Simulation summary

r2SCAN meta-GGA gives the lithium strontium gallium arsenide LiSrGaAs2 in #156 a conventional cell volume (5 atoms) of 114.6 Å³ and a volume per atom of 22.92 Å³. r2SCAN meta-GGA predicts that the tantalum vanadium silicide Ta2V3Si4 in #14 has a cell volume (Z = 2) of 248.8 Å³. r2SCAN meta-GGA gives the Sc-Co-Pd-Sn compound ScCoPdSn in #129 a unit cell volume of 130.6 Å³ and a number of atoms in the cell of 8. r2SCAN meta-GGA predicts that Al2B3As3Sb2 in #44 has a cell volume of 383.6 Å³ and a number of formula units Z of 2. GGA-PBEsol gives the Zr-Au compound ZrAu2 in #139 a cell volume of 109.5 Å³ and a number of atoms in the cell of 6. PET-OMAD-S (machine-learned potential) predicts that PbTe3 in P4/mmm has a volume of the unit cell (Z = 1) of 129.0 Å³. r2SCAN meta-GGA gives the cesium potassium oxide CsK3O in #62 a cell volume (20 atoms) of 1019 Å³ and a volume per atom of 50.96 Å³. MACE-MPA-0 (machine-learned potential) predicts that Rh5GaP in P4/mmm has a unit cell volume of 99.61 Å³, a number of formula units Z of 1 and a volume per atom of 14.23 Å³. r2SCAN meta-GGA predicts that the Ti-Rh-Cu-Zn compound TiRhCuZn in #119 has a volume of the unit cell (Z = 2) of 108.1 Å³ and a volume per atom of 13.51 Å³. vdW-DF-cx predicts that Zn5S3SeTe in #20 has a unit cell volume of 891.3 Å³, a number of atoms in the cell of 40 and a volume per atom of 22.28 Å³. PET-MAD-S 1.6 (machine-learned potential) predicts that the yttrium indium gallium nitride Y2InGa3N6 in #157 has a unit cell volume of 172.1 Å³ and a number of atoms in the cell of 12. RPBE gives SnGeSi in #156 a unit cell volume of 332.2 Å³, a number of formula units Z of 4 and a volume per atom of 27.68 Å³. r2SCAN meta-GGA predicts that Cd2Hg2SeTe3 in P3m1 has a unit cell volume of 271.0 Å³ and a number of formula units Z of 1. PET-OMAD-S+D3(BJ) (machine-learned potential) predicts that BiTeI in #156 has a volume of the conventional unit cell (3 atoms) of 102.7 Å³. r2SCAN meta-GGA gives the Li-Sr-Pt compound Li8SrPt in #225 a volume of the unit cell (Z = 4) of 974.8 Å³. GGA-PBEsol predicts that Cu2ClBr in Amm2 has a cell volume V (8 atoms) of 136.7 Å³. GGA-PBE predicts that Sb2GaP2As in #156 has a unit-cell volume (Z = 1) of 183.7 Å³. r2SCAN+D3(BJ) gives the tungsten selenide WSe3 in #191 a unit-cell volume (12 atoms) of 381.5 Å³. r2SCAN meta-GGA predicts that K3Na(SO4)2 in #164 has a cell volume (14 atoms) of 202.3 Å³. r2SCAN+rVV10 predicts that C4H6N6O3 in #15 has a cell volume V of 699.2 Å³, a number of formula units Z of 4 and a volume per atom of 9.200 Å³. r2SCAN meta-GGA gives chalcopyrite CdGeP2 in I-42d a unit-cell volume (Z = 4) of 359.5 Å³. r2SCAN meta-GGA gives the Sr-Au-In compound Sr2AuIn3 in #8 a cell volume V (Z = 2) of 337.5 Å³ and a volume per atom of 28.13 Å³. r2SCAN meta-GGA predicts that AuGeSiP3 in #8 has a unit-cell volume (Z = 2) of 238.1 Å³ and a volume per atom of 19.84 Å³. r2SCAN+U+rVV10 gives KMoCl6 in Cm a unit-cell volume of 449.3 Å³ and a number of formula units Z of 2. r2SCAN meta-GGA gives the barium niobium zirconium oxide Ba2NbZrO6 in #123 a unit cell volume (Z = 1) of 143.3 Å³ and a volume per atom of 14.33 Å³. r2SCAN meta-GGA gives the Mg-Zr-Zn compound Mg4Zr5Zn in #123 a unit cell volume (10 atoms) of 219.9 Å³. r2SCAN+rVV10 predicts that KCu2AsS4 in I-42m has a volume of the conventional unit cell of 327.7 Å³ and a number of formula units Z of 2. r2SCAN meta-GGA predicts that CrV2CN2 in #69 (remark: doubtful) has a unit cell volume of 212.6 Å³ and a number of atoms in the cell of 24. r2SCAN+rVV10 gives Tl2GaPaCl8 in P2/m a unit cell volume of 401.9 Å³ and a number of atoms in the cell of 12. PET-OMAD-S (machine-learned potential) gives the sodium lanthanum lithium chloride NaLaLi2Cl6 in #146 a unit-cell volume (hexagonal axes) of 691.9 Å³ and a number of atoms in the cell of 30. GGA-PBE gives CsSrPS4 in P21 a unit-cell volume (14 atoms) of 425.3 Å³ and a volume per atom of 30.38 Å³. PBE+U gives the iron molybdenum oxide Fe6MoO12 in #1 a unit cell volume of 201.4 Å³, a number of formula units Z of 1 and a volume per atom of 10.60 Å³.